r²SCAN run on Y2CoAs in Amm2, #38 finished: electric field gradient Vzz at Co = -4.37 ×10²¹ V/m², asymmetry parameter of the electric field gradient at Co = 0.68, magnitude of the Co quadrupole coupling constant = 44.4 MHz, frequency of the uppermost Co NQR line = 9.05 MHz, electric field gradient Vzz at As = -5.94 ×10²¹ V/m², asymmetry parameter of the electric field gradient at As = 0.19
r2SCAN+rVV10 with HSE06 band edges run on GaSe2 in P1, #1, interstitial hydrogen finished: ε(0/+) − Ev = 0.72 eV, Ec − ε(0/+) = 0.88 eV, ε(-/0) − Ev = 1.14 eV, Ec − ε(-/0) = 0.46 eV